Calculated properties

| crystal | space group | case | functional | result |
|---|---|---|---|---|
| tetragonal Zr2CdTl | P4/mmm | spin-orbit: if heavy | Eliashberg theory (on r2SCAN's linear response, with PBEsol's spin-orbit correction) | Tc (isotropic Migdal–Eliashberg) 0.0 K; superconducting transition temperature from anisotropic Eliashberg theory in r2SCAN, including any correction for spin-orbit coupling 0.0 K; electron-phonon coupling parameter λel-ph 0.33; ω_log (r2SCAN, with any SOC correction) 13.5 meV; electronic heat capacity coefficient calculated with r2SCAN, after any correction for spin-orbit interaction 8.79 mJ/(mol K²); product λ⟨ω²⟩ of EPC constant and mean square phonon frequency in r2SCAN, with any SOC correction 85 meV² |
| Tm4PtAl | F-43m | - | isotropic Eliashberg theory in r2SCAN | Tc (isotropic Migdal–Eliashberg) 1.7 K |